First-principles data

potassium tetrachloridoferrate(III) (KFeCl4) (Pnna) by r2SCAN+U+rVV10 -> potassium 3p occupation number per atom 6.0, potassium 3p band centre (filled states only, valence band top at zero) -11.00 eV, iron 3d occupation number per atom 5.8, iron 3d band centre (filled states only, valence band top at zero) -5.08 eV, chlorine 3p occupation number per atom 5.6, chlorine 3p band centre (filled states only, valence band top at zero) -1.21 eV